Computed values

RuLaH$_{5}$ [No. 71] by r2SCAN -> distance to the next valence band 0.42 eV
LiRaPO4 [P31c] by r2SCAN -> distance to the next valence band 0.00 eV
SnSrRb$_{2}$O$_{4}$ [No. 82] by r2SCAN -> distance to the next valence band 0.00 eV
Zn$_{3}$AcN$_{3}$ [No. 176] by r2SCAN -> distance to the next valence band 0.85 eV
Li$_{3}$GaB$_{2}$O$_{6}$ [No. 2] by r2SCAN -> distance to the next valence band 0.07 eV
La$_{2}$PN [No. 13] by r2SCAN -> distance to the next valence band 0.00 eV
C$_{16}$H$_{15}$N$_{3}$O$_{3}$S [No. 2] by r2SCAN+rVV10 -> distance to the next valence band 0.14 eV
C$_{8}$H$_{10}$Br$_{3}$Cu$_{2}$NO$_{2}$ [No. 2] by r2SCAN+rVV10 -> distance to the next valence band 0.34 eV
In$_{2}$ScLiCl$_{6}$ [No. 225] by r2SCAN+rVV10 -> distance to the next valence band 0.22 eV
C$_{19}$H$_{18}$O$_{3}$ [No. 2] by r2SCAN+rVV10 -> distance to the next valence band 0.01 eV
LaIrSe3 [Pnma] by r2SCAN -> distance to the next valence band 0.00 eV
monoclinic nickel diphosphide by r2SCAN -> distance to the next valence band 0.48 eV
bismuth trifluoride [No. 44] by r2SCAN+rVV10 -> distance to the next valence band 1.15 eV
AgInS$_{2}$O$_{8}$ [No. 12] by r2SCAN -> distance to the next valence band 0.16 eV
Sn$_{2}$Al$_{2}$Ca$_{2}$O$_{9}$ [No. 60] by r2SCAN -> distance to the next valence band 0.00 eV
NaTlGa2Cl8 [R-3] by r2SCAN+rVV10 -> distance to the next valence band 0.00 eV